| Compound | Space group | Theory | Remark | Result |
|---|---|---|---|---|
| cesium tin fluoride (CsSn2F5) | #139 | r2SCAN | - | cell volume 300.6 Å³; number of formula units Z 2 |
| zirconium manganese aluminum silicide (Zr3MnAl3Si2) | #189 | r2SCAN | - | unit cell volume 149.7 Å³; number of atoms in the cell 9 |
| strontium calcium nickel carbide (Sr3CaNi4C4) | #121 | PET-OMat-S (machine-learned potential) | - | unit cell volume 423.0 Å³; number of formula units Z 2 |
| Cr-In compound CrIn | #129 | SCAN+rVV10 | not the ground state; doubtful | unit cell volume 67.53 Å³; number of atoms in the cell 4 |
| K2H(CN) | R3m | r²SCAN+rVV10 | - | volume of the unit cell (hexagonal axes, 15 atoms) 335.9 Å³; volume per atom 22.39 Å³ |
| tungsten nickel antimonide (WNi6Sb) | #25 | r2SCAN | - | unit cell volume (Z = 1) 96.16 Å³ |
| In5Sb | Cmmm | r2SCAN | - | volume of the conventional unit cell 328.3 Å³; number of formula units Z 2 |
| Na-Au-Zn compound NaAuZn2 | #225 | r2SCAN | - | cell volume V (16 atoms) 262.4 Å³; volume per atom 16.40 Å³ |
| gallium aluminum telluride (GaAlTe2) | #156 | PET-MAD-S 1.6+D3(BJ) (machine-learned potential) | - | cell volume V 490.1 Å³; number of formula units Z 4 |
| MgNiGa4 | I4/mcm | PBE | - | unit cell volume 407.5 Å³; number of formula units Z 4 |
| ZnAlAsS | #160 | r²SCANh | - | unit cell volume (hexagonal axes) 254.9 Å³; number of atoms in the cell 12; volume per atom 21.24 Å³ |
| Rb2AgCoCl6 | P-3m1 | PET-OMat-S (machine-learned potential) | - | unit cell volume 292.0 Å³; number of atoms in the cell 10 |
| Pb3Zn3SeTe5 | #156 | PBEsol | - | cell volume 404.3 Å³; number of atoms in the cell 12 |
| Zr-Ru-Co-Ga compound ZrRuCoGa | #216 | optPBE-vdW | - | cell volume (Z = 4) 238.4 Å³ |
| tantalum aluminum carbide (Ta3Al2C) | #213 | PBEsol | - | unit cell volume 347.4 Å³; number of atoms in the cell 24; volume per atom 14.47 Å³ |
| ternary skutterudite Ge3Ir2S3 | - | r2SCAN | - | volume of the unit cell (hexagonal axes) 1737 Å³; number of formula units Z 12; volume per atom 18.09 Å³ |
| beryllium zinc mercury telluride (BeZn2HgTe4) | #111 | TM | - | unit cell volume 222.3 Å³; number of formula units Z 1 |
| Sr3Cu2Sc2O5S2 | I4/mmm | LDA | - | volume of the conventional unit cell 404.0 Å³; number of atoms in the cell 28; volume per atom 14.43 Å³ |
| CsRb3Cd2Sn2Te8 | #16 | r2SCAN | - | cell volume V 611.8 Å³; number of formula units Z 1 |
| tantalum tungsten molybdenum nitride (Ta2WMoN4) | #156 | PET-OMAD-S (machine-learned potential) | - | unit cell volume 82.08 Å³; number of atoms in the cell 8 |
| AlInB6N8 | #8 | PBEsol | - | conventional cell volume (32 atoms) 259.4 Å³ |
| AgInO(AsO4) | #2 | r²SCAN+rVV10 | - | unit-cell volume 404.5 Å³; number of formula units Z 4; volume per atom 12.64 Å³ |
| barium manganese zirconium oxide (Ba24MnZr5O36) | #147 | r2SCAN | - | volume of the conventional unit cell 1200 Å³; number of formula units Z 1 |
| Zn2STe | #160 | PBEsol | - | conventional cell volume (hexagonal axes) 561.9 Å³; number of atoms in the cell 24 |
| zinc tin oxide (ZnSnO2) | #129 | PBE+D3(BJ) | - | conventional cell volume 118.7 Å³; number of atoms in the cell 8 |
| SnGeTe2 | #160 | r²SCAN+rVV10 | - | conventional cell volume (hexagonal axes, 12 atoms) 355.9 Å³; volume per atom 29.66 Å³ |
| K-Rb-Bi compound KRb2Bi | #216 | r2SCAN | - | unit-cell volume (Z = 4) 692.8 Å³ |
| Fe3V5O12 | R3 | r²SCAN+U | - | unit cell volume (hexagonal axes, Z = 3) 608.4 Å³ |
| hafnium zirconium oxide (Hf3ZrO8) | #166 | r2SCAN | - | unit cell volume (hexagonal axes) 385.9 Å³; number of formula units Z 3; volume per atom 10.72 Å³ |
| nickel tin silicide (Ni4SnSi3) | #25 | MACE-MPA-0 (machine-learned potential) | doubtful: it relaxed to a cell whose proportions differ from the given one's by over 8% | volume of the unit cell 102.8 Å³; number of formula units Z 1 |
| Ca3Mg2Sb2Te2 | #166 | r2SCAN | - | volume of the unit cell (hexagonal axes, 27 atoms) 818.9 Å³ |
| Sr4PSe2Cl | I4/mmm | r²SCAN+rVV10 | - | unit cell volume 477.0 Å³; number of formula units Z 2 |